Calculated properties

[HSE06] baddeleyite-type hafnium dioxide, pair made of Ta replacing Hf and Al replacing Hf: pair binding energy for EF = Ev + Eg/2 (positive = bound) = 0.41 eV, pair binding energy for n-type limit, EF = Ec (positive = bound) = -0.08 eV, pair binding energy for neutral defects (positive = bound) = 4.13 eV